PBEsol run on tetragonal HfTaNbN3 (space group I4mm) finished: unit cell volume = 129.7 Å³, number of atoms in the cell = 12
r2SCAN run on Ba2In2O5 (space group P4/mmm) finished: volume of the conventional unit cell = 148.1 Å³, number of atoms in the cell = 9
PBEsol run on B3P2Sb (space group Imm2) finished: cell volume (Z = 2) = 160.6 Å³
r2SCAN run on NiAs-type PtSb (space group P63/mmc) finished: volume of the conventional unit cell (Z = 2) = 83.60 Å³, volume per atom = 20.90 Å³
PBE run on trigonal InGa3Al2N6 (space group P3m1) finished: unit cell volume = 144.7 Å³, number of formula units Z = 1
r2SCAN run on orthorhombic Ca2LaAu3 (space group Cmmm) finished: volume of the conventional unit cell = 295.3 Å³, number of formula units Z = 2
r2SCAN run on tetragonal NbMoV2C2 (space group P4mm) finished: unit cell volume = 70.95 Å³, number of formula units Z = 1
r2SCAN run on 24R-SiC (space group R3m) finished: unit-cell volume (hexagonal axes, Z = 24) = 495.8 Å³, volume per atom = 10.33 Å³
PET-MAD-S 1.6 (machine-learned potential) run on triclinic Sr2Ca3Pd2 (space group P-1) finished: unit cell volume = 229.3 Å³, number of formula units Z = 1
r2SCAN+SOC run on RuLiZn2 (space group Fm-3m) finished: volume of the conventional unit cell (Z = 4) = 211.0 Å³
PET-OMAD-S (machine-learned potential) run on rhombohedral Ta7Cu6 (space group R-3m) finished: cell volume V (hexagonal axes) = 570.2 Å³, number of atoms in the cell = 39, volume per atom = 14.62 Å³
MACE-MPA-0 (machine-learned potential) run on monoclinic LiBi4Nb3O14 (space group C2/c) finished: conventional cell volume (Z = 4) = 1249 Å³
PET-OMat-S (machine-learned potential) run on monoclinic V2CuGa (space group P2_1/m) finished: unit cell volume (8 atoms) = 108.0 Å³
LDA run on hexagonal LaAlSi (space group P-6m2) finished: cell volume = 65.51 Å³, number of atoms in the cell = 3, volume per atom = 21.84 Å³
PBE run on orthorhombic Rb2Ni3S4 (space group Fmmm) finished: unit cell volume = 828.5 Å³, number of atoms in the cell = 36
r2SCAN+rVV10 run on orthorhombic TeO2 (space group Pma2) finished: conventional cell volume = 109.0 Å³, number of atoms in the cell = 6, volume per atom = 18.16 Å³
r2SCAN+SOC run on tetragonal AuLi4 (space group I4/m) finished: volume of the conventional unit cell = 158.1 Å³, number of formula units Z = 2
SevenNet-0+D3(BJ) (machine-learned potential) run on LiLuO2 (space group I41/amd) finished: cell volume V = 182.7 Å³, number of formula units Z = 4, volume per atom = 11.42 Å³
PET-OMat-S (machine-learned potential) run on trigonal NaAlS2 (space group P-3m1) finished: unit cell volume (Z = 1) = 73.38 Å³
r2SCAN run on tetragonal LaTaRu (space group P4/nmm) finished: unit cell volume (Z = 2) = 138.7 Å³
PBE+U run on hexagonal GdPt3B (space group P6/mmm) finished: unit-cell volume = 162.7 Å³, number of formula units Z = 2, volume per atom = 16.27 Å³
PBEsol run on cubic AgCuSn (space group F-43m) finished: unit cell volume (Z = 4) = 224.2 Å³
r2SCAN+rVV10 run on trigonal CsSrAu2Sb2 (space group P-3m1) finished: unit cell volume = 193.6 Å³, number of atoms in the cell = 6, volume per atom = 32.27 Å³
PET-MAD-S 1.6 (machine-learned potential) run on ZnSiSb2 (space group I-42d) finished: unit-cell volume (16 atoms) = 439.3 Å³, volume per atom = 27.45 Å³
r2SCAN run on orthorhombic Ta3BC2 (space group Pmmn) finished: volume of the conventional unit cell = 269.5 Å³, number of atoms in the cell = 24
r2SCAN run on hexagonal ScNbC2 (space group P6_3/mmc) finished: unit-cell volume (Z = 2) = 94.16 Å³, volume per atom = 11.77 Å³
r2SCAN run on tetragonal Ba4Nb9HO16 (space group P4/nmm) finished: volume of the conventional unit cell = 807.0 Å³, number of atoms in the cell = 60
EAM (force field) run on hcp Cu (space group P6_3/mmc) finished: unit cell volume = 23.56 Å³, number of atoms in the cell = 2
PET-OMAD-S (machine-learned potential) run on rhombohedral B2Al2Sb3As (space group R3m) finished: unit cell volume (hexagonal axes) = 525.8 Å³, number of formula units Z = 3
r2SCAN run on CsBrI2 (space group R-3m) finished: volume of the conventional unit cell (hexagonal axes) = 554.3 Å³, number of formula units Z = 3, volume per atom = 46.19 Å³
PBEsol run on LiNbO3-type LiTaO3 finished: unit cell volume (hexagonal axes) = 315.9 Å³, number of formula units Z = 6
r2SCAN run on tetragonal ordered Hf0.5Zr0.5CoIrZn (space group P-4m2) finished: cell volume = 118.6 Å³, number of atoms in the cell = 8